crystal; symmetry; functional; bulk over shear modulus; longitudinal sound speed [km/s]; transverse sound speed [km/s]; mean sound speed [km/s]; Debye temperature [K]; minimum lattice thermal conductivity [W/(m K)]
C5H8N4O3; P21; r²SCAN+rVV10; 2.56; 3.84; 1.95; 2.18; 313; 1.0
chalcostibite-type copper antimony diselenide; -; r²SCAN+rVV10; 1.99; 3.68; 2.02; 2.25; 234; 0.52